Calculations on Ge<sub>5</sub>Ti<sub>6</sub> in Ibam, no. 72 with phonons alone in r2SCAN, at 300 K yield an electron mean free path λ at room temperature (r2SCAN) of 1.5 nm.
Calculations on CNScZr in R3m, no. 160 with phonons alone in r2SCAN, at 300 K yield an electron mean free path λ at room temperature (r2SCAN) of 13.3 nm.
With phonons alone in r2SCAN, at 300 K, we obtain for C<sub>3</sub>Hf<sub>2</sub>Nb<sub>2</sub> in C2/m, no. 12 an electron mean free path λ at room temperature (r2SCAN) of 9.2 nm.